DFT results

H-BLaO3, Ge_B defect by r²SCAN with HSE06 band edges → transition level (-1/+1) above Ev 2.74 eV, transition level (-1/+1) below Ec 3.52 eV
tetragonal Ca2La4O2Sb3 (I4/mmm) by r²SCAN+rVV10 → formation energy from the elements -2.0 eV/atom
Mn2CoPo3 (I-4m2) by r2SCAN → mean atomic volume 33 Å3/atom
BiPtSe (P213) by r2SCAN → number of 4p electrons per selenium atom in filled states 4.4, occupied Se 4p band center relative to the Fermi level -4.11 eV
cubic Co4Ge13Tb3 (Pm-3n) by r2SCAN → crystallographic density Dx 8.27 g cm⁻³
orthorhombic HfS4Sr2 (Pbam), (1 1 1)-oriented surface, 2 S termination above Sr, from the bulk band edges by r²SCAN+rVV10 → surface IP 4.5 eV
orthorhombic SbSnSr (Cmcm) by r²SCAN+rVV10 → ρλ product along the least favorable axis 33.5 ×10⁻¹⁶ Ω m²
tetragonal AgAlHg2Se4 (I-42m), (0 0 1)-oriented surface by r²SCAN+rVV10 → surface IP 5.6 eV
Cd2Si3Se6S2 (P2), bands: hse06, direction: fastest, kelvin: 300, field: 100, length: 50 by ensemble Monte Carlo (on r²SCAN's valleys corrected by HSE06) → average electron velocity over the first 50 nm at 100 kV/cm 0.97 10⁷ cm/s, longitudinal electron mobility (∥ E, Monte Carlo) 160 cm²/Vs
A-site-ordered spinel Cr4FeLiO8 by r²SCAN+U shifted to the HSE06 gap → zero-frequency electronic refractive index 2.18, ion-clamped dielectric constant 4.75, real part of the complex refractive index at 589 nm 2.29, Abbe coefficient 11, photon energy at which the direct absorption coefficient reaches 1 μm⁻¹ 2.90 eV, theoretical E_onset − Eg 0.17 eV
CaPtPb (Pnma) by r2SCAN (remark: metallic, and in good metals electrons carry most of the heat) → ratio of bulk modulus to shear modulus 3.58, longitudinal speed of sound 3.13 km s⁻¹, transverse acoustic velocity 1.41 km s⁻¹, average sound speed v_avg 1.59 km s⁻¹, characteristic Debye temperature Θ 165 K, minimum phonon thermal conductivity 0.40 W/mK
trigonal Cu3S3Y (P-31m) by r²SCAN + SOC → Seebeck coefficient S (undoped, DOS scattering, 900 K) 499 μV/K
monoclinic Cl4F2Ga2Hf (C2/m) by HSE06 → theoretical Eg 4.2 eV
hexagonal AuCSc2 (P6_3/mmc) by r2SCAN → Drude plasma frequency 2.97 eV, rms Fermi velocity ⟨v_F²⟩^(1/2) 3.38 ×10⁵ m/s, bulk resistivity × electron mean free path 20.3 ×10⁻¹⁶ Ω m², minimum plasma energy ħω_p 1.63 eV, maximum Drude plasma frequency 3.45 eV, electrical resistivity times electron mean free path (ρ·λ) for transport along the best axis 15.0 ×10⁻¹⁶ Ω m²
orthorhombic C5H6NO3P (Pna2_1) by r²SCAN+rVV10 shifted to the HSE06 gap → refractive index na at 589 nm 1.58, refractive index nb at 589 nm 1.82, c-axis refractive index at 589 nm 1.81
orthorhombic CH5FO4PSc (P2_12_12_1) by r²SCAN+rVV10 → 1D u_rms(Sc) at 0 K 0.043 Å, 1D u_rms(H) at 0 K 0.153 Å, 1D u_rms(C) at 0 K 0.076 Å, 1D u_rms(P) at 0 K 0.046 Å, 1D u_rms(O) at 0 K 0.069 Å, 1D u_rms(F) at 0 K 0.066 Å
HfNbZn2 (P4/mmm) by r2SCAN → ε″ (interband, 0.5 eV) 74, ε″ (interband, 0.75 eV) 38, ε″ (interband, 1 eV) 28, ε″ (interband, 1.25 eV) 21, ε″ (interband, 1.5 eV) 17, ε″ (interband, 2 eV) 14
zinc-blende ZnTe(111)A/tetragonal KGa3(110) heterojunction, coincidence cell 3 by r²SCAN+rVV10 with HSE06 band edges → valence band step from the substrate to the film -0.399 eV, conduction band step from the substrate to the film 1.12 eV
Mg3Rh2Zn4 (C2/m) by r2SCAN → mean atomic volume 15 Å3/atom
orthorhombic Fe2Pt3Rh (Cmmm) by r2SCAN → C44 93.8 GPa, C55 111 GPa, C66 141 GPa
orthorhombic C8H6Cl2O4 (Pnma), V_Cl defect, in equilibrium with the competing phases the host would decompose into by r²SCAN+rVV10 with HSE06 band edges → E_form (EF at midgap) 2.13 eV
tetragonal CoPrSb2 (P4/nmm) by r2SCAN → DOS(EF) 0.39 per eV per atom
rhombohedral CsO4Pb2 (R3m) by r2SCAN → ab-plane hole mass 14 m_e, c-axis hole mass mh,c 6.7 m_e
glassy Al50N50, V_N defect, mean value for the sites sampled by HSE06 (remark: this method failed its lab check in oxides; a learned potential made the glass; the carrier often lies away from the defect) → transition level (-1/+1) above Ev 2.79 eV, transition level (-1/+1) below Ec 0.72 eV